First-principles data

With DFT-HSE06, we obtain for Zn3Mg2S2Te3 (space group R3m, No. 160) a unit-cell volume (hexagonal axes) of 800.0 Å³ and a number of formula units Z of 3.